DFT results

Y6Ru2Ga in Immm / r²SCAN / N(E_F) 0.87 per eV per atom
monoclinic GeSiS3 in P21/c, No. 14, Ge-on-Si antisite (Ge_Si), under the most favorable growth conditions for the defect / r2SCAN+rVV10 with HSE06 band edges / charge-state 0 formation energy (E_F at the VB maximum) 0.03 eV / charge-state -1 formation energy (E_F at the VB maximum) 2.59 eV / charge-state -2 formation energy (E_F at the VB maximum) 4.01 eV
r-BN in R3m, No. 160, [11-20] axis strained uniaxially by -1.5% / HSE06+BSE / E_b^exc of the direct-exciton ground state 0.819 eV / E_opt (first bright exciton) 5.231 eV / n at 589 nm including e–h interaction 2.198; vs measured: unstrained BN (cubic (zincblende), F-43m): refractive index 2.117 (at 589 nm, 300 K); unstrained BN (hexagonal, P63/mmc): exciton binding energy 130 meV
SrZnSb0.267As0.733F in P4/nmm, No. 129, chemically disordered alloy / r²SCAN / mean atomic volume 20 A^3/atom
alpha-P4S7 / r2SCAN+rVV10 / E above hull 0.0 meV atom⁻¹ / cohesive energy per atom 3.47 eV atom⁻¹ / crystal density 2.21 g cm⁻³; vs measured: density 2.19 g/cm³ (monoclinic, 290 K)
Na2Ca3B5O8(SO4)2(OH)2Cl in C2/c, Si on B's site, site 8f at 0.17 0.01 0.82 / HSE06 / (1+/1−) level relative to the valence band maximum 5.67 eV / (1+/1−) level's depth below the conduction band minimum 1.84 eV
tetragonal Ba9SrCa2 in P4/mmm, No. 123 / r²SCAN / E above hull 19 meV atom⁻¹ / cohesive energy per atom 2.02 eV atom⁻¹ / crystal density 3.12 g cm⁻³
monoclinic RbMnP2O7 in P21/c, No. 14 / r2SCAN+U / V_zz(Rb) 3.66 ×10²¹ V/m² / electric field gradient asymmetry η at the rubidium nucleus 0.92 / modulus of the rubidium nuclear quadrupole coupling e²Qq/h 11.8 MHz / highest zero-field quadrupole resonance frequency of the Rb nuclei 6.69 MHz / V_zz(Mn) -5.82 ×10²¹ V/m² / electric field gradient asymmetry η at the manganese nucleus 0.23